Computed values

Formula  Space group  Method  Theoretical non-polar reference's band gap [eV]
Li3NbO4  Pmn21  r2SCAN meta-GGA  3.85